Calculated properties

Compound  Symmetry  Theory  Remark  Result
Mg5BiSb2  No. 71  r²SCAN+rVV10  -  interband ε2 (3 eV) 17; interband ε2 (5 eV) 7.6
TbPtGe2  No. 71  r2SCAN  -  mean Bader charge (Tb) 1.64 e; mean Bader charge (Pt) -1.35 e; mean Bader charge (Ge) -0.15 e
crystalline Re3Zr on amorphous ZrO2  -  r2SCAN  a learned potential made the glass; this method failed its lab check  effective work function 3.797 eV
Cu7Ge3  No. 12  r2SCAN  -  redness a* less yellowness b* -5.6